First-principles data

Task: estimate the SCAN result for InRhLi2 (F-43m, cubic).
Answer: calculated bandgap energy 0.0 eV